[r2SCAN] hexagonal lanthanum copper silicide (LaCuSi) (space group P63/mmc): energy of formation = -0.67 eV per atom